DFT results

DFT (r2SCAN) predicts that CuAu-ordered AlGaN₂ (100) (terminated by GaN over AlN, from the bulk band edges) has a VBM depth below vacuum of 6.36 eV.
DFT (r2SCAN) gives Pt₃Mn₂Sr [P6/mmm] a Sr 4d PDOS at E_F (states/eV/Sr atom) of 0.56, a Mn 3d PDOS at E_F (states/eV/Mn atom) of 0.38 and a Pt 5d PDOS at E_F (states/eV/Pt atom) of 0.24.
r2SCAN+rVV10 gives hexagonal LiAl₂O₆H₆Br a conduction-band density-of-states effective mass of 0.49 m₀, an effective density of states for electrons at T = 300 K of 8.7e+18 cm⁻³, an energy separation between the two lowest conduction bands of 0.37 eV, a hole effective mass m_h* of 5.2 m₀, a m*_DOS,h of 7.8 m₀ and a valence band effective density of states N_v at 300 K of 5.5e+20 cm⁻³.
DFT (r2SCAN) gives Au₃Dy₃Sb₄ [I-43d] a mean Bader basin volume V_Bader of Dy of 17.3 Å^3, a mean Bader basin volume V_Bader of Au of 24.8 Å^3 and a mean Bader basin volume V_Bader of Sb of 28.7 Å^3.
DFT (r2SCAN) gives U₃Cu₂Se₇ [P6₃] a U-site μ_spin magnitude (incl. SOC) of 1.89 μ_B and a total spin mag. moment incl. SO coupling of 5.68 μB per formula unit.
DFT-PBEsol gives AlCo₂Zr [Fm-3m] (fixed ZrCo₂Ga cell) a Θ_D (elastic) of 483.0 K.
MS1 gives PdPtAg10 [C2/m] a volume per atom of 16.5 Å3/atom.
DFT (r2SCAN) gives Ru₃W [P6₃/mmc] a free-carrier plasma energy without interband screening of 5.67 eV, a minimum Drude plasma frequency over polarization directions of 4.97 eV, a first (lowest) plasmon energy of 11.16 eV, an α_s (opaque sample) of 34 %, a T_lum (film thickness 10 nm) of 10 % and a width of the photon-energy range with hyperbolic dispersion of 0.00 eV.
r2SCAN+rVV10 predicts that Y₃La₅Se₈ [R-3m] has a free-carrier plasma frequency of 5.02 eV, a root mean square (RMS) electron velocity on the Fermi surface of 6.70 ×10⁵ m/s, a λ × ρ_0 of 14.1 ×10⁻¹⁶ Ω m², a minimum plasma frequency of 4.96 eV, a maximum plasma energy ħω_p of 5.13 eV and a resistivity scaling figure of merit ρλ for the best axis of 13.3 ×10⁻¹⁶ Ω m².
DFT (r2SCAN) predicts that Sn₂In₃IrLa₃ [P-62m] has a rigidity modulus of 43.7 GPa, a Young's modulus of 108 GPa, a Poisson ratio of 0.24, a density of 8.19 g/cc, a bulk modulus of 69.0 GPa and a universal anisotropy index (5G_V/G_R + K_V/K_R − 6) of 0.24.
DFT (r2SCAN) gives Ir₆YGe₄ [P-6m2] a reflectivity for light of wavelength 450 nm of 47 %, a reflectivity for light of wavelength 550 nm of 49 %, a reflectivity for light of wavelength 633 nm of 49 % and a reflectivity for light of wavelength 650 nm of 50 %.
hybrid DFT (HSE06) predicts that Mo₂SnK₂O₈ [P1] has a volume per atom of 17.5 Å3/atom.
r2SCAN+SOC gives PtTa (101) [P4/mmm] (13.8 Å thick film) a γ_surf of 2.38 J/m².
r2SCAN with HSE06 band edges gives interstitial hydrogen in LiCl·H₂O [Cmcm] (growth conditions giving the lowest defect formation energy) an E_form (E_F at midgap) of 2.06 eV.
r2SCAN+rVV10 gives EuLaBr₄ [C2/c] a V_zz at the La nucleus of -8.03 ×10²¹ V/m², a La quadrupolar asymmetry parameter η_Q of 0.54, a magnitude of e²qQ/h at the La site of 40.0 MHz, a highest NQR transition frequency for La of 8.32 MHz, a V_zz at the Eu nucleus of 4.09 ×10²¹ V/m² and a Eu quadrupolar asymmetry parameter η_Q of 0.85.
DFT (r2SCAN) predicts that In₈RhHo₂ [P4/mmm] has an imaginary part of the interband dielectric function at 0.5 eV of 44, an imaginary part of the interband dielectric function at 0.75 eV of 39, an imaginary part of the interband dielectric function at 1 eV of 43, an imaginary part of the interband dielectric function at 1.25 eV of 38, an imaginary part of the interband dielectric function at 1.5 eV of 34 and an imaginary part of the interband dielectric function at 2 eV of 27.